r²SCAN run on Mg3Rh2Cu (Cmmm, no. 65) finished: absorption cross section per unit volume of a small sphere in water from 400 to 700 nm = 22 μm²/μm³, absorption cross section per unit volume of a small sphere in water from 700 to 1350 nm = 4.5 μm²/μm³
r²SCAN run on YMoRu (Imma, no. 74) finished: absorption cross section per unit volume of a small sphere in water from 400 to 700 nm = 11 μm²/μm³, absorption cross section per unit volume of a small sphere in water from 700 to 1350 nm = 3.7 μm²/μm³
r²SCAN run on Zr5Ru4Ag (P4/mmm, no. 123) finished: absorption cross section per unit volume of a small sphere in water from 400 to 700 nm = 12 μm²/μm³, absorption cross section per unit volume of a small sphere in water from 700 to 1350 nm = 4.9 μm²/μm³
r²SCAN run on BaSr2CaPt (P4/mmm, no. 123) finished: absorption cross section per unit volume of a small sphere in water from 400 to 700 nm = 48 μm²/μm³, absorption cross section per unit volume of a small sphere in water from 700 to 1350 nm = 7.3 μm²/μm³